Calculated properties

MnZr<sub>3</sub>Si<sub>2</sub> in Pnma, #62 was studied in r2SCAN meta-GGA, where its mean Bader basin volume (Zr) equals 16.2 Å³, its mean Bader basin volume (Mn) equals 13.9 Å³ and its mean Bader basin volume (Si) equals 22.8 Å³. R-3c Ga2O3(01-12) on Cmcm Ta3N5(110) was studied in r²SCAN+rVV10 with HSE06 band edges, where its valence offset (film less substrate) equals -2.19 eV and its conduction offset (film less substrate) equals 0.205 eV. Within DFT-LDA, GaIn<sub>3</sub>P<sub>4</sub> in Amm2, #38 is found to have a hole mass (harmonic mean over directions) of 0.108 m_e. The (20-1) surface of BaTe2F10 in C2/c (ending in 2 F over F) was studied in r²SCAN+rVV10, where its filled surface states above valence top equals 0.13 eV and its tensile surface stress averaged over directions equals 0.1 N/m. Cu<sub>2</sub>Hf<sub>4</sub>S in C2/m, #12 was studied in r2SCAN meta-GGA, where its reflectance (450 nm) equals 42 %, its reflectance (550 nm) equals 49 %, its reflectance (633 nm) equals 52 % and its reflectance (650 nm) equals 52 %. Cd<sub>5</sub>TeS<sub>4</sub> in P3m1, #156 was studied in r²SCAN+rVV10, where its net moment equals 0.0 μB per atom. Within r²SCAN+rVV10, AgSeO₄ in P2₁/c is found to have an energy of formation of -0.5 eV per atom. Within r2SCAN meta-GGA, FeTh<sub>2</sub>B<sub>10</sub> in Pbam, #55 is found to have a mean Bader charge (Th) of 2.05 e, a mean Bader charge (Fe) of 0.11 e and a mean Bader charge (B) of -0.42 e. Ga<sub>2</sub>Ti<sub>3</sub> in P4/mbm, #127 was studied in HSE06 hybrid DFT, where its density of states within about 0.2 eV of the Fermi level equals 0.753 states/eV per atom, its shear modulus (Hill average) equals 90.44 GPa, its Young's modulus (Hill average) equals 221.7 GPa, its elastic constant C11 equals 247.7 GPa, its elastic constant C12 equals 63.33 GPa and its elastic constant C13 equals 103.0 GPa. Within r²SCAN+U, PdCoTeO<sub>6</sub> in P-31c, #163 is found to have a field gradient Vzz (O) of -15.0 ×10²¹ V/m², a field gradient's asymmetry (O) of 0.27, a quadrupole coupling size (O) of 9.30 MHz and a highest NQR line (O) of 2.75 MHz. Within r2SCAN meta-GGA, Re<sub>2</sub>CuBa<sub>4</sub>O<sub>12</sub> in C2/m, #12 is found to have a calculated least direct gap of 1.48 eV and a calculated band gap with spin-orbit coupling of 1.43 eV. Within r2SCAN meta-GGA, HfScBaAsSe<sub>3</sub> in Pnma, #62 is found to have a net moment of 0.0 μB per atom. Within r2SCAN meta-GGA, Sr2Rh4Sb3 in Cmce is found to have a permittivity at 633 nm (ε1) of -0.74 and a permittivity at 633 nm (ε2) of 15. Within HSE06 + SOC, holes in Cu2ScInO4 in P-3m1 is found to have a Seebeck coefficient at 900 K (doping 1e+18 per cm³) of 872 μV/K, a Seebeck coefficient at 900 K (doping 1e+19 per cm³) of 674 μV/K, a Seebeck coefficient at 900 K (doping 1e+20 per cm³) of 475 μV/K and a Seebeck coefficient at 900 K (doping 1e+21 per cm³) of 276 μV/K. A free-standing 2D crystal of NiSe in P-3m1, #164 (4 layers) was studied in BEEF-vdW, where its work function equals 5.0 eV. Within r2SCAN meta-GGA, GaAgLa<sub>3</sub> in Cmcm, #63 is found to have a magnetisation of 0.12 T and a spin polarisation at Fermi level of 15 %. Mo<sub>5</sub>As<sub>4</sub>(110) surface in I4/m, #87 (terminated by As over Mo) was studied in r2SCAN meta-GGA, where its tensile surface stress averaged over directions equals 0.5 N/m. Within r2SCAN meta-GGA, PtMnSi in P-6m2, #187 is found to have an interband ε2 (3 eV) of 13 and an interband ε2 (5 eV) of 9.1. Within r²SCAN+rVV10, La<sub>4</sub>SiBiTe<sub>2</sub> in P2/m, #10 is found to have a band centre from the Fermi level (filled shells, Bi 6s) of -10.73 eV, an electrons per atom (filled shells, Bi 6p) of 3.6, a band centre from the Fermi level (filled shells, Bi 6p) of -2.16 eV, an electrons per atom (filled shells, Te 5s) of 1.6, a band centre from the Fermi level (filled shells, Te 5s) of -11.83 eV and an electrons per atom (filled shells, Te 5p) of 4.5. Within r²SCAN+rVV10, Pb<sub>3</sub>CaBr<sub>8</sub> in R-3m, #166 is found to have a volume of 34 Å³ per atom. antiperovskite InCo<sub>3</sub>N was studied in r²SCAN+rVV10, where its energy of formation equals -0.1 eV per atom. An interstitial hydrogen atom (H<sub>i</sub>) in TiZrPb<sub>2</sub>O<sub>6</sub> in P4mm, #99 (in the growth that favours it most) was studied in r²SCAN with HSE06 band edges, where its formation energy with Fermi level at valence band top (charge +1) equals -1.25 eV, its formation energy with Fermi level at valence band top (charge 0) equals 1.60 eV and its formation energy with Fermi level at valence band top (charge -1) equals 4.95 eV. PtCo<sub>2</sub>Y<sub>5</sub> in Fmmm, #69 was studied in optB88-vdW, where its density of states within about 0.4 eV of the Fermi level equals 0.932 states/eV per atom. Sr6Cr2RuO12 in P-1 was studied in r2SCAN meta-GGA, where its mean spins with what they induce (Cr) equals 2.35 μB and its mean spins with what they induce (Ru) equals 2.69 μB.